First-principles data

Ba2 Ir1 N1 Pd1 in P4/mmm, No. 123 by r²SCAN+rVV10 -> conventional cell volume 121.9 Å³, number of formula units Z 1, volume per atom 24.37 Å³